Calculated properties

triclinic ordered MgAgGaSe₀.₅S₂.₅ in P1 | DFT (PBEsol) | mean electron effective mass 0.17 m_e
tetragonal Cr3 O16 Ru1 Sr8 in I422 | r²SCAN+U | shear modulus 80.3 GPa | Young's modulus 201 GPa | Poisson ratio 0.25 | density 5.45 g/cm³ | hydrostatic bulk modulus 136 GPa | universal anisotropy index 0.06
orthorhombic Al1 Ho1 Pd1 in Pnma | r2SCAN meta-GGA | quadrupole coupling size (Al) 4.27 MHz | highest NQR line (Al) 1.19 MHz
orthorhombic Si3 Y2 in Amm2 | r²SCAN+rVV10 | volume 20 Å³/atom
tetragonal Ba1 Ge2 P2 in P4₂mc, 600 K | r2SCAN meta-GGA | median free path (heat carriers) 32 nm | median speed (heat carriers) 2.5 km/s | median lifetime (heat carriers) 12 ps
orthorhombic ordered K₁.₅Li₀.₅Te in Ibam | r²SCAN+rVV10 | mean Bader charge (K) 0.77 e | mean Bader charge (Li) 0.88 e | mean Bader charge (Te) -1.60 e
LaY2ScS4 in P2/m | r2SCAN meta-GGA | elastic constant (C11) 149 GPa | elastic constant (C12) 51.9 GPa | elastic constant (C13) 81.3 GPa | elastic constant (C22) 150 GPa | elastic constant (C23) 79.9 GPa | elastic constant (C33) 125 GPa
ThCr2Si2-type LaNi₂As₂ | r2SCAN meta-GGA | plasma frequency 4.20 eV | rms Fermi velocity 4.94 ×10⁵ m/s | resistivity times mean free path 14.3 ×10⁻¹⁶ Ω m² | lowest plasma frequency 3.99 eV | highest plasma frequency 4.60 eV | resistivity times mean free path along best axis 12.4 ×10⁻¹⁶ Ω m²
monoclinic H6 K2 O10 Se1 Te1 in C2/c | r2SCAN meta-GGA | elastic constant (C46) 5.8 GPa
cubic Al1 Ta6 V1 in Pm3̄ | r2SCAN meta-GGA | shear modulus 78.3 GPa | Young's modulus 206 GPa | Poisson ratio 0.32 | density 14 g/cm³ | hydrostatic bulk modulus 186 GPa | universal anisotropy index 0.09
BeGeAsP in I212121 | HSE06 + SOC | undoped carriers of each sign (600 K) 8.4e+13 per cm³ | undoped carriers of each sign (900 K) 1.4e+16 per cm³
Li3Ba2NbN4 in C2/c, (001) surface, ending in Li over BaN, from the bulk band edges | HSE06 hybrid DFT | surface ionization energy 3.4 eV
Al₃NO₃ glass, electrons trapped by the film itself, mean of the individual site values | HSE06 hybrid DFT (remark: this method failed its lab check in oxides; a learned potential made the glass) | effective correlation energy U (charge -1) -0.68 eV
TaCoAu in I4mm | r2SCAN meta-GGA | net magnetic moment 0.0 μB/atom
triclinic Ag7 As8 Cu1 Hg1 O32 Sr7 in P1 | r²SCANh | computed band gap 1.4 eV
Cs2Fe2Br7 in Cm | r²SCAN+U+rVV10 | hole mass (at 4° from c) 42 m_e